Computed values

Compound  Symmetry  Method  Result
K4InBr2Cl3  C2/m  DFT-r2SCAN  conventional cell volume (20 atoms) 666.6 Å³
cubic BaBe13  Fm-3c  DFT-r2SCAN  conventional cell volume 1202 Å³; number of formula units Z 8